Simulation summary

Fr3OI [P63/mmc] / r²SCAN+rVV10 / Vzz at the Fr nucleus 17.0 ×10²¹ V/m² / ηQ(Fr) 0.29 / Vzz at the O nucleus -1.33 ×10²¹ V/m² / ηQ(O) 0.00 / absolute value of eQV_zz/h at the oxygen nucleus 0.820 MHz / frequency of the uppermost O NQR line 0.246 MHz
RuNa2O4 [P21/c] / r2SCAN / mh* (∥ b) 32 mₑ
Cr3MnAl2 [P4mm] / r2SCAN / interband imaginary permittivity ε″ at 3 eV 17 / interband imaginary permittivity ε″ at 5 eV 9.2
PtFe8Nb3 [P3m1] / r2SCAN / elastic stiffness C11 302 GPa / elastic stiffness C12 122 GPa / elastic stiffness C13 97.0 GPa / elastic stiffness C33 288 GPa / elastic stiffness C44 67.9 GPa / elastic stiffness C14 -1.0 GPa
HfAg [P21/m], on the lattice of HfPd / HSE06 / density of states within about 0.2 eV of the Fermi energy 0.641 states/eV per atom / Fermi-surface average of vF 3.478 10⁵ m/s
Mg2H2O3 [P-3m1], uniaxial strain ∥ [11-20]: -3% / vdW-DF-cx (remark: without LO-TO splitting) / highest phonon wavenumber at q = 0 (without LO–TO splitting) 3664 cm-1
FeCaSrO4 [I4mm] / r2SCAN / magnon band width 314 meV
Ag2SO4F [C2] / r²SCAN+rVV10 / elastic stiffness C46 -0.3 GPa
NaAgSn2Br6 [R3] / r²SCAN+SOC / hole-band spin splitting 27 meV / valence-band spin-splitting constant 0.34 eV Å / spin-orbit-induced spin splitting in the conduction band 120 meV / coefficient α of the linear-in-k spin splitting in the conduction band 0.69 eV Å
silver tetrathioarsenate (Ag3AsS4) [Pmn21], Er dopant on an Ag site, at (0, 0.15, 0), Wyckoff 2a / r²SCAN with HSE06 band edges (remark: further charges may be stable) / ZPL position for hole capture by a center of charge 0 0.83 eV / Franck–Condon relaxation energy on hole trapping by the 0 charge state 0.33 eV / average vibrational quantum for hole capture by a center of charge 0 19 meV / ΔEb (classical, nonradiative hole capture, q = 0) 0.18 eV / vertical emission energy for radiative hole capture by the 0 state 0.49 eV / PL band width W(300 K) for hole capture by the 0 state 0.32 eV
CuBSe2 [Pna21], Cu-site vacancy / HSE06 / ε(0/-) − Ev 0.07 eV / Ec − ε(0/-) 2.54 eV
Au6TiY [Pmm2] / r2SCAN (remark: metallic, and in good metals electrons carry most of the heat) / Pugh's ductility index (B/G) 3.36 / P-wave velocity VP 3.51 km s⁻¹ / transverse sound velocity 1.62 km s⁻¹ / average acoustic velocity 1.83 km s⁻¹ / characteristic Debye temperature Θ 206 K / κ_min 0.54 W/mK
Mg3HgS4 [P-43m], at 300 K / r2SCAN / third-order anharmonic force in classically sampled thermal configurations as a percent of the harmonic force 23 / 100 × τ_4ph⁻¹/τ_total⁻¹ for heat-carrying modes 23 / wave-like tunneling share of κL in percent 4
potassium azide (KN3) [R-3m] / PBEsol / lowest optical-branch frequency at the BZ center (negative for an imaginary mode) 127.8 cm-1 / average ε∞ 2.239 / mean long-wavelength refractive index 1.496 / ne − no 0.386; vs experimental value: KN3 (I4/mcm): electronic permittivity = 2.3, size of the birefringence = 0.14 (at 589 nm, approximate value)
C12H10CrO3S [P21] / HSE06 / theoretical direct band gap 4.12 eV / theoretical fundamental gap including spin–orbit effects 4.11 eV
BiCd2SbO6 [R3] / r2SCAN / max. phonon frequency 660 cm-1 / mean phonon frequency 291 cm-1 / Debye characteristic temperature from the first moment of the phonon spectrum 558 K / maximum phonon gap 21 cm-1 / zero-point energy 54.1 meV/atom / constant-volume specific heat capacity at 298 K 0.315 kJ/(kg K)